Within mBJ, Sr3Al3Si2VO14 [P321, no. 150] (remark: doubtful) is found to have a CBM effective mass of 4.09 m₀.
Na2CePuS4 [P2/m] was studied in r²SCAN, where its CBM effective mass equals 18.00 m₀.
Within PBEsol, HgSn2Pb2S5 [Cm, no. 8] (+1.5% biaxial strain in the (001) plane) (remark: doubtful: the gap is so narrow that the bands may be inverted) is found to have a CBM effective mass of 0.28 m₀.
VTi2Ba3O9 [C2/m, no. 12] was studied in r2SCAN+U, where its CBM effective mass equals 1.00 m₀.
C10H10Cl2HgN6O2 [P-1, no. 2] was studied in r2SCAN+rVV10, where its CBM effective mass equals 10.00 m₀.
Within r²SCAN, ordered AlAs0.75Sb0.25 [Pmm2, no. 25] is found to have a CBM effective mass of 0.25 m₀.
Within r2SCAN+rVV10, C6H14O [C2/m, no. 12] is found to have a CBM effective mass of 1.10 m₀.
Within r²SCAN, UCr2Tl2S6 [C2/m, no. 12] is found to have a CBM effective mass of 1.30 m₀.
Within LDA, TiSi3C4 [Amm2, no. 38] (remark: doubtful) is found to have a CBM effective mass of 0.53 m₀.
Within r²SCAN, ordered K1.5Li0.5CdH4 [P-3m1, no. 164] is found to have a CBM effective mass of 0.55 m₀.
Within PBEsol, CaNa2O2 [P-3m1, no. 164] is found to have a CBM effective mass of 0.37 m₀.
Sn2AgLiBr6 [R3, no. 146] was studied in r2SCAN+rVV10, where its CBM effective mass equals 1.10 m₀.
CsClF [I4/mmm, no. 139] was studied in TPSS, where its CBM effective mass equals 2.65 m₀.
C18H6Ag2N14 [P21/c] was studied in r2SCAN+rVV10, where its CBM effective mass equals 19.00 m₀.
Within r2SCAN+rVV10, CmTeCl [P4/nmm] is found to have a CBM effective mass of 0.34 m₀.
Al2SrS4 [I422, no. 97] was studied in SCAN, where its CBM effective mass equals 0.58 m₀.
Within r²SCAN, BaRbF3 [R3c, no. 161] is found to have a CBM effective mass of 0.55 m₀.
Within r²SCAN, In3Ga2Al2Sb7 [I-4m2] is found to have a CBM effective mass of 0.04 m₀.
C4H7I2NTe2 [Cc, no. 9] (+3.6% uniaxial strain along [001]) was studied in PBEsol (remark: doubtful), where its CBM effective mass equals 2.00 m₀.
Within WC, K2SBr6 [Fm-3m, no. 225] is found to have a CBM effective mass of 0.29 m₀.
Within r²SCAN, Sr8Ni3N8 [C2/m] is found to have a CBM effective mass of 5.90 m₀.
Within r2SCAN+U+rVV10, KAg2MnBr6 [P1] is found to have a CBM effective mass of 4.40 m₀.
AuAg5F6 [C2/m, no. 12] was studied in r²SCAN, where its CBM effective mass equals 1.10 m₀.
Within PBEsol, ordered Hf0.5Zr0.5Mo2O8 [C2, no. 5] (at 5 GPa) (remark: doubtful) is found to have a CBM effective mass of 2.04 m₀.
Within rVV10, C22H12S4 [P-1, no. 2] (remark: doubtful: the cell isn't fully relaxed) is found to have a CBM effective mass of 2.72 m₀.
Within r2SCAN+U, Cr3WP6O24 [P1, no. 1] is found to have a CBM effective mass of 19.00 m₀.
Within r2SCAN+rVV10, C12H12AgN3O5 [P-1] is found to have a CBM effective mass of 7.80 m₀.
Within r²SCAN, GaCuBeSe3 [Cc, no. 9] (-1% biaxial strain in the (001) plane) is found to have a CBM effective mass of 0.17 m₀.
Within r2SCAN+U+rVV10, MoLiKCl6 [Cc, no. 9] is found to have a CBM effective mass of 47.00 m₀.
Within r²SCAN, TaAuBr6 [R-3, no. 148] (at 2 GPa) is found to have a CBM effective mass of 0.85 m₀.
ordered Ba0.2Sr0.8O [C2/m, no. 12] was studied in HISS (remark: doubtful), where its CBM effective mass equals 0.51 m₀.
ErNa3Sb2Te6 [C2/m, no. 12] was studied in r2SCAN+rVV10, where its CBM effective mass equals 0.42 m₀.